Computed values

compound & space group & system & functional & gap of the paramagnet by DMFT [eV] & paramagnet's largest lasting local moment along one axis by DMFT [μB] & largest instantaneous local moment along one axis by DMFT [μB] \\
\hline
vanadium monoselenide & R-3m & double counting: following, bands: r2scan, kelvin: 600 & r²SCAN+DMFT at 600 K, paramagnetic & 1.6 & 2.96 & 3.06 \\